At the r²SCAN+rVV10 level, monoclinic Zr6Mo12O47Se [Cm, #8] shows a cell volume V (Z = 2) of 2067 Å³.
According to DFT-PBE, trigonal CaAl2Si2 [P-3m1, #164] has a unit cell volume of 106.4 Å³ and a number of formula units Z of 1.
At the BLYP level, orthorhombic Nb2PtPd3 [Pmm2, #25] shows a unit-cell volume of 100.4 Å³, a number of atoms in the cell of 6 and a volume per atom of 16.74 Å³.
According to DFT-r2SCAN, cubic LuRu2In [Fm-3m, #225] has a cell volume (16 atoms) of 276.5 Å³.
According to DFT-r2SCAN, orthorhombic Lu3Ru2Ge3 [Cmcm, #63] has a unit cell volume of 606.1 Å³, a number of formula units Z of 4 and a volume per atom of 18.94 Å³.
According to PET-MAD-S 1.6+D3(BJ) (machine-learned potential), trigonal ordered Mg0.25Zn0.75I2 [P-3m1, #164] has a unit cell volume (12 atoms) of 384.4 Å³.
At the PBE+D3(BJ) level, hexagonal LaTl2 [P63/mmc, #194] shows a unit-cell volume of 173.7 Å³ and a number of atoms in the cell of 6.
At the vdW-DF3-opt2 level, cubic Rb2AuBr [Fm-3m, #225] shows a conventional cell volume (Z = 4) of 544.9 Å³.
At the DFT-r2SCAN level, orthorhombic InGa6As5Sb2 [Imm2, #44] shows a cell volume V of 706.1 Å³ and a number of atoms in the cell of 28.
At the DFT-PBEsol level, tetragonal CaPtN [P4/mmm, #123] shows a unit-cell volume of 48.48 Å³ and a number of formula units Z of 1.
According to DFT-r2SCAN, Y3Ni2Ga9 [Immm] has a unit cell volume of 486.4 Å³ and a number of atoms in the cell of 28.
According to DFT-PBEsol, RuNiGe4 [R-3m] has a unit cell volume (hexagonal axes, 18 atoms) of 286.8 Å³.